Calculated properties

PBE run on C (Fd-3m), -0.8% biaxial strain in the (001) plane finished: strain-induced change in total energy = 2.661 meV atom⁻¹, mean in-plane normal stress in the tension-positive convention = -9.463 GPa
PBEsol run on calcite (CaCO3), +0.8% (0001) biaxial strain finished: strain-induced change in total energy = 0.575 meV atom⁻¹, mean in-plane normal stress in the tension-positive convention = 1.095 GPa
rigid-ion Morse (force field) run on SnGeO4 (I-4m2), -1.5% biaxial strain in the (100) plane finished: strain-induced change in total energy = 6.055 meV atom⁻¹, mean in-plane normal stress in the tension-positive convention = -5.718 GPa
GFN1-xTB (tight binding) run on WMoS2Se2 (#187), -1% (0001) biaxial strain (remark: doubtful: it relaxed to a cell whose proportions differ from the given one's by over 8%) finished: strain-induced change in total energy = 2.277 meV atom⁻¹, mean in-plane normal stress in the tension-positive convention = -2.029 GPa
EAM (force field) run on gamma-TiCu, +1% (001) biaxial strain finished: strain-induced change in total energy = 0.689 meV atom⁻¹, mean in-plane normal stress in the tension-positive convention = 0.740 GPa
PBEsol run on ordered Ga0.5Al0.5As (#156), uniaxial strain ∥ [0001]: +3.6% finished: strain-induced change in total energy = 12.12 meV atom⁻¹, uniaxial normal stress (compression negative) = 4.674 GPa
PBEsol run on wurtzite BN, -1% (10-10) biaxial strain finished: strain-induced change in total energy = 4.104 meV atom⁻¹, mean in-plane normal stress in the tension-positive convention = -10.86 GPa
PET-MAD-S 1.6 (machine-learned potential) run on KLiSe (P4/nmm), +0.75% biaxial strain in the (110) plane finished: strain-induced change in total energy = 0.432 meV atom⁻¹, mean in-plane normal stress in the tension-positive convention = 0.386 GPa
r²SCAN run on wurtzite Si0.5Ge0.5 (#186), +1.2% (0001) biaxial strain finished: strain-induced change in total energy = 3.858 meV atom⁻¹, mean in-plane normal stress in the tension-positive convention = 2.500 GPa
LAK run on SrHF (#216), -1.5% (001) biaxial strain finished: strain-induced change in total energy = 3.059 meV atom⁻¹, mean in-plane normal stress in the tension-positive convention = -1.751 GPa
PBEsol run on B1 NaBr, +2% (111) biaxial strain finished: strain-induced change in total energy = 1.603 meV atom⁻¹, mean in-plane normal stress in the tension-positive convention = 0.660 GPa
MACE-MPA-0 (machine-learned potential) run on Fe8Co5Ni3 (#10), -0.8% (001) biaxial strain (remark: doubtful: it relaxed to a cell whose proportions differ from the given one's by over 8%) finished: strain-induced change in total energy = 1.021 meV atom⁻¹, mean in-plane normal stress in the tension-positive convention = -1.719 GPa